Computed values

crystal  space group  system  method  remark  result
Ta$_4$Al$_5$  I4/mmm, No. 139  -  r2SCAN meta-GGA  -  bulk modulus 159 GPa
Ca$_3$Be$_6$(B$_3$O$_{10}$)(BO$_3$)$_2$F  P6$_3$/m, No. 176  -  r2SCAN shifted to the HSE06 gap  -  refractive index at long wavelengths 1.66; electronic permittivity 2.75; refractive index at 589 nm 1.67; birefringence at long wavelengths 0.031; birefringence at 589 nm 0.032; Abbe number 91
K4NaF5  R-3m  -  r2SCAN meta-GGA  -  energy above hull 24 meV/atom; cohesive energy 3.80 eV/atom; density 2.62 g/cm³
Ca$_2$GaN  Cmcm, No. 63  -  r2SCAN meta-GGA  -  states at the Fermi level 0.31 per eV per atom
Ca3W3N5  P-1  -  r2SCAN meta-GGA  -  shear modulus 51.2 GPa; Young's modulus 134 GPa; Poisson ratio 0.31; density 7.50 g/cm³; hydrostatic bulk modulus 114 GPa; universal anisotropy index 0.60
In$_2$Te$_2$Se  Cc, No. 9  hydrogen in an interstitial position (H$_{i}$)  DD-RSH-CAM  -  transition level above valence band (+1/-1) 1.61 eV; transition level below conduction band (+1/-1) 0.33 eV
BaV$_6$O$_{11}$  P6$_3$/mmc, No. 194  -  r2SCAN+D3  -  lattice constant a 5.787 Å; lattice constant c 13.172 Å
TiTc(100)/Ag$_3$PS$_4$(100) interface, fit 2  -  -  r2SCAN+rVV10  this method failed a lab check: work of separation  work of separation 3.87 J/m²
β-silicon nitride  P6$_3$/m, No. 176  phosphorus in an interstitial position (P$_{i}$)  r2SCAN with HSE06 band edges  -  zero phonon line (hole capture at charge -1) 3.21 eV; relaxation energy (hole capture at charge -1) 0.92 eV; mean phonon energy (hole capture at charge -1) 68 meV; lower bound on the Huang Rhys factor (hole capture at charge -1) 13.4; classical barrier to nonradiative capture (hole capture at charge -1) 1.43 eV; emission peak if radiative (hole capture at charge -1) 2.29 eV
C$_{20}$H$_{12}$Cd$_3$N$_{14}$S$_6$  P$\bar{1}$, No. 2  -  r2SCAN+rVV10  -  gap slope with pressure 9.9 meV/GPa; computed gap slope with log volume -0.15 eV; computed least direct gap slope with log volume -0.51 eV; hydrostatic bulk modulus 14.8 GPa
Pt5ZnAl2  Cmmm  (221) surface  RPBE  -  work function 4.94 eV
Hf$_6$Fe$_5$Ni  Immm, No. 71  -  r2SCAN meta-GGA  -  largest spin moment within a sphere 1.26 μB
YBi$_2$O$_3$Cl$_3$  P4/nmm, No. 129  -  HSE06 hybrid DFT  -  net moment 0.00 μB per atom
Ba$_2$AuI  R3m, No. 160  -  r2SCAN+rVV10  -  states at Fermi level with spin-orbit coupling 0.13 per eV per atom
CaScCu$_2$Ga$_2$  P$\bar{3}$m1, No. 164  -  DFT (PBEsol)  -  elastic constant C33 105.1 GPa; elastic constant C44 32.74 GPa; Drude plasma energy (mean over directions) 4.505 eV; Drude plasma energy (in the basal plane) 4.724 eV; Drude plasma energy (along c) 4.034 eV; resistivity times mean free path, ρλ (mean over directions) 14.89 10⁻¹⁶ Ω m²
IrAsTe$_4$  P2/m, No. 10  -  r2SCAN+rVV10  -  mean Bader basin volume (Ir) 20.3 Å³; mean Bader basin volume (As) 20.3 Å³; mean Bader basin volume (Te) 28.5 Å³